Simulation summary

| compound | space group | case | method | result |
|---|---|---|---|---|
| Al4Cu2NiRu | #38 | Ni_Ru (q = 0), 32-atom supercell | r2SCAN+rVV10 | density of states N(E) averaged over approximately EF ± 0.4 eV 0.314 states/eV per atom |
| NaSr3Ta2O9 | P-3m1 | - | HSE06 | density of states N(E) averaged over approximately EF ± 0.4 eV 0.427 states/eV per atom |
| CaMg11Pd | P-1 | - | optB88-vdW | density of states N(E) averaged over approximately EF ± 0.4 eV 0.489 states/eV per atom |
| CoFe2O9Sr3 | #164 | K_Sr (site 2 of 2), 1-in-9 replacement | PBEsol | density of states N(E) averaged over approximately EF ± 0.4 eV 0.333 states/eV per atom; spin polarization ratio near the Fermi energy -51.47 %; net spin magnetic moment per cell 28.09 Bohr magnetons; largest atomic spin magnetic moment 2.503 Bohr magnetons |
| In2N3P2Sc3 | #12 | - | SOGGA | density of states N(E) averaged over approximately EF ± 0.4 eV 0.198 states/eV per atom |
| anti-ThCr2Si2-type BiLa2O2 | - | Nb_La, doped with 25% niobium | LAK | density of states N(E) averaged over approximately EF ± 0.4 eV 0.398 states/eV per atom |
| Ag3Al2Au3GaY3 | #44 | ε_[001] = +1.2%, uniaxial | r2SCAN | density of states N(E) averaged over approximately EF ± 0.4 eV 0.352 states/eV per atom; energy difference ΔE with respect to the unstrained lattice 0.449 meV per atom; tension-positive uniaxial stress 0.567 GPa |
| Ti3MoCo2Si3 | Amm2 | Mn substituting for Ti (site 2 of 2), 1 in 12 | PBEsol | density of states N(E) averaged over approximately EF ± 0.4 eV 0.609 states/eV per atom; spin polarization ratio near the Fermi energy 3.40 %; largest atomic spin magnetic moment 2.064 Bohr magnetons |